1. Ca$_{4}$InGa$_{3}$ [Pmm2]: r2SCAN unit cell volume 214.9 Å³, number of formula units Z 1
2. RbNaMgCdBi$_{2}$ [Pmm2]: LDA unit cell volume 188.4 Å³, number of formula units Z 1, volume per atom 31.40 Å³
3. Ti$_{3}$S$_{4}$SeTe [P3m1]: r2SCAN+D3(BJ) unit cell volume (Z = 1) 186.1 Å³
4. Li$_{2}$CdLa$_{3}$Pd$_{3}$ [Amm2]: PBEsol unit cell volume (Z = 2) 398.0 Å³, volume per atom 22.11 Å³
5. Hf3ZrO8 [P-4m2]: PET-OMAD-S (machine-learned potential) unit cell volume 131.1 Å³, number of formula units Z 1
6. Sr$_{2}$AuGe$_{2}$ [C2/m]: r2SCAN unit cell volume 532.0 Å³, number of atoms in the cell 20
7. B6P [R-3m]: r2SCAN unit cell volume (hexagonal axes) 366.0 Å³, number of formula units Z 6
8. NbW$_{8}$Cr [P4/mmm]: r2SCAN unit cell volume (Z = 1) 156.7 Å³, volume per atom 15.67 Å³